[HSE06] monoclinic HfO2 (P21/c), Y on Hf's site next to interstitial Li: metastable (0/−1) charge transition level above the VBM = 5.61 eV, metastable (0/−1) charge transition level below the CBM = 0.08 eV
[r²SCAN] HfGaAl (Imma): L* = 81, a* (CIELAB colour) = 0.00, CIE 1976 b* coordinate = 2, CIELAB chroma C* = 2
[r²SCAN] InTaF6 (P1): frequency of the strongest IR mode = 550 cm^-1, absolute infrared intensity of the most intense band = 630 km/mol, total intensity of the IR-active modes = 2531 km/mol, maximum polar LO phonon wavenumber = 681 cm^-1
[r²SCAN] BaNa2Y (P4/mmm): lowest q = 0 optical phonon frequency ν_opt (minus sign if imaginary) = 33.57 cm^-1
[SevenNet-l3i5 (machine-learned potential)] FePt3Ni2 (P1), P1-type ordering: bulk modulus B = 184 GPa
[HSEsol] calcite-type GaBO3 (R-3c): formation energy = -2.32 eV/atom
[r²SCAN+rVV10 with HSE06 band edges] AgInGeTe4 (I-4), substitutional Mg on the In site (Mg_In), in the growth regime where the defect forms most readily: charge-state 0 formation energy (EF at the VB maximum) = 0.84 eV, charge-state -1 formation energy (EF at the VB maximum) = 0.87 eV
[r²SCAN] NaNbF5 (C2/c): VB effective density of states at 300 K = 2.4e+21 cm⁻³, splitting between the top valence band and the next same-spin band = 0.00 eV